First-principles data

Formula & Space group & System & Theory & Remark & Result \\
\hline
C14H10Br2Cu2N4 & C2/c & self-trapped hole & r2SCAN+rVV10 & - & self-trapping energy 0.04 eV; energy level above the valence band maximum 0.13 eV; energy cost of the lattice distortion 0.09 eV \\
magnesium thioaluminate & #166 & electron trapped by its own lattice distortion & r2SCAN+rVV10 & no self-trapped carrier was found & self-trapping energy 0.00 eV \\
Mg$_{2}$ZnS$_{3}$ & #9 & small hole polaron & r²SCAN & - & self-trapping energy 0.01 eV; energy level above the valence band maximum 1.16 eV; energy cost of the lattice distortion 1.15 eV \\
cryolite-type sodium hexafluoroscandate & - & small hole polaron & r²SCAN & - & self-trapping energy 2.26 eV; energy level above the valence band maximum 5.34 eV; energy cost of the lattice distortion 3.08 eV \\
diopside (calcium magnesium metasilicate) & #15 & electron trapped by its own lattice distortion & r²SCAN & no self-trapped carrier was found & self-trapping energy 0.00 eV \\
Zn(N3)2 & P21/c & self-trapped electron & r2SCAN+rVV10 & - & self-trapping energy 1.44 eV; energy level below the conduction band minimum 3.41 eV; energy cost of the lattice distortion 1.97 eV; hopping activation energy E$_{a}$ 0.89 eV \\
TlCuThSe3 & Cmcm & self-trapped electron & r2SCAN+rVV10 & - & self-trapping energy 0.03 eV; energy level below the conduction band minimum 0.33 eV; energy cost of the lattice distortion 0.30 eV \\
Ga$_{2}$SbSe$_{4}$ & #126 & electron trapped by its own lattice distortion & r2SCAN+rVV10 & - & self-trapping energy 0.09 eV; energy level below the conduction band minimum 0.75 eV; energy cost of the lattice distortion 0.66 eV \\